First-principles data

Q: What does r2SCAN give for CaRhCuGe2 (space group I-4m2)?
A: The unit cell volume (Z = 2) is 176.5 Å³.

Q: What does LDA give for Ta2WSiC4 (space group P3m1)?
A: The unit cell volume is 100.4 Å³ and the number of atoms in the cell is 8.

Task: estimate the MACE-MPA-0 (machine-learned potential) result for ScLuAl2O6 (space group I-42m).
Answer: unit-cell volume (Z = 2) 194.8 Å³

Q: What does r²SCAN+rVV10 give for GaBAs2 (space group I-42d)?
A: The unit cell volume is 281.1 Å³ and the number of atoms in the cell is 16.

Q: What does PBEsol give for GaAlB2As4 (space group Amm2)?
A: The unit-cell volume is 287.0 Å³ and the number of atoms in the cell is 16.

Q: What does r2SCAN give for MnAl12 (space group Im-3)?
A: The unit-cell volume is 406.2 Å³ and the number of formula units Z is 2.

Task: estimate the PET-OMat-S (machine-learned potential) result for LaCrH6 (space group R-3m).
Answer: conventional cell volume (hexagonal axes, 24 atoms) 228.6 Å³ and volume per atom 9.526 Å³

Task: estimate the r2SCAN result for ThIrAl (space group P-62m).
Answer: unit cell volume 185.8 Å³ and number of formula units Z 3